DFT results

r2SCAN meta-GGA run on AcRu2Si2 (space group I4/mmm) finished: Fermi-level DOS including spin-orbit effects = 0.30 per eV per atom
r2SCAN meta-GGA run on Ba2Ag15Sn2 (space group R-3m) finished: Fermi-level DOS including spin-orbit effects = 0.38 per eV per atom
r2SCAN meta-GGA run on Rh2BiSb (space group P21/c) finished: Fermi-level DOS including spin-orbit effects = 0.43 per eV per atom
r2SCAN meta-GGA run on Ca2Rh3Au (space group R-3m) finished: Fermi-level DOS including spin-orbit effects = 0.63 per eV per atom
r2SCAN meta-GGA run on LiAuPo (space group F-43m) finished: Fermi-level DOS including spin-orbit effects = 0.12 per eV per atom
r2SCAN meta-GGA run on CaHg2 (space group P6/mmm) finished: Fermi-level DOS including spin-orbit effects = 0.41 per eV per atom
r2SCAN meta-GGA run on La2Pd2GeSb (space group P-6m2) finished: Fermi-level DOS including spin-orbit effects = 0.47 per eV per atom
r2SCAN meta-GGA run on TaNi8 (space group I4/mmm) finished: Fermi-level DOS including spin-orbit effects = 1.05 per eV per atom, binding energy per atom relative to free atoms (SOC included) = 5.02 eV/atom
r2SCAN+rVV10 run on Ta2RhSe6 (space group C2/m) finished: Fermi-level DOS including spin-orbit effects = 0.30 per eV per atom
r2SCAN+rVV10 run on PdHfTe2 (space group P21/c) finished: Fermi-level DOS including spin-orbit effects = 0.03 per eV per atom
r2SCAN meta-GGA run on ScPt9Sb2 (space group P4/mmm) finished: Fermi-level DOS including spin-orbit effects = 0.42 per eV per atom
r2SCAN meta-GGA run on SrCaNi4Sn2 (space group P-6m2) finished: Fermi-level DOS including spin-orbit effects = 0.56 per eV per atom
r2SCAN meta-GGA run on Pd8Pt2Bi (space group C2/m) finished: Fermi-level DOS including spin-orbit effects = 1.04 per eV per atom
r2SCAN meta-GGA run on Sr2Rh3Ir2B4 (space group Fmmm) finished: Fermi-level DOS including spin-orbit effects = 0.34 per eV per atom
r2SCAN meta-GGA run on Hf4C2Bi (space group R-3m) finished: Fermi-level DOS including spin-orbit effects = 0.50 per eV per atom
r2SCAN meta-GGA run on Ca5Rh2Au2 (space group Cmce) finished: Fermi-level DOS including spin-orbit effects = 0.46 per eV per atom
r2SCAN meta-GGA run on CaAg3Sb2 (space group Immm) finished: Fermi-level DOS including spin-orbit effects = 0.15 per eV per atom
r2SCAN meta-GGA run on LaFe4Sb12 (space group Im-3) finished: Fermi-level DOS including spin-orbit effects = 0.24 per eV per atom
r2SCAN meta-GGA run on Ca2LaSnN (space group P4/mmm) finished: Fermi-level DOS including spin-orbit effects = 0.02 per eV per atom
r2SCAN meta-GGA run on Pd2AsTe (space group P-6m2) finished: Fermi-level DOS including spin-orbit effects = 0.51 per eV per atom
r2SCAN meta-GGA run on Y3Ir2Au (space group P4/mmm) finished: Fermi-level DOS including spin-orbit effects = 0.44 per eV per atom
r2SCAN+rVV10 run on La6SnAs2Se3 (space group C2/m) finished: Fermi-level DOS including spin-orbit effects = 0.35 per eV per atom
r2SCAN meta-GGA run on Nb4AgAu5 (space group P4/mmm) finished: Fermi-level DOS including spin-orbit effects = 0.65 per eV per atom
r2SCAN meta-GGA run on Rh3IrSn4 (space group Pm) finished: Fermi-level DOS including spin-orbit effects = 0.40 per eV per atom
r2SCAN meta-GGA run on CaIrGe2 (space group Cmcm) finished: Fermi-level DOS including spin-orbit effects = 0.41 per eV per atom
r2SCAN meta-GGA run on Zr2Ta (space group C2/m) finished: Fermi-level DOS including spin-orbit effects = 0.88 per eV per atom, binding energy per atom relative to free atoms (SOC included) = 6.13 eV/atom
r2SCAN meta-GGA run on Ba3CuTe2O9 (space group P-3m1) finished: Fermi-level DOS including spin-orbit effects = 0.09 per eV per atom
r2SCAN+rVV10 run on Na2CeSnCl8 (space group P2/m) finished: Fermi-level DOS including spin-orbit effects = 0.16 per eV per atom
r2SCAN meta-GGA run on Pa2FePt3Si4 (space group P-4m2) finished: Fermi-level DOS including spin-orbit effects = 0.37 per eV per atom
r2SCAN meta-GGA run on Hf3Mn2Si3 (space group Cmcm) finished: Fermi-level DOS including spin-orbit effects = 0.54 per eV per atom, binding energy per atom relative to free atoms (SOC included) = 5.52 eV/atom
r2SCAN meta-GGA run on V4Ru3Pt2 (space group C2/m) finished: Fermi-level DOS including spin-orbit effects = 0.75 per eV per atom, binding energy per atom relative to free atoms (SOC included) = 5.57 eV/atom
r2SCAN+rVV10 run on SrLa2SbN (space group P4/mmm) finished: Fermi-level DOS including spin-orbit effects = 0.62 per eV per atom